Computed values

Task: estimate the MS2 result for K$_{2}$PbSnGeS$_{4}$ (Cm) (in the K$_{2}$PbSnGeSe$_{4}$ lattice).
Answer: calculated band gap 1.12 eV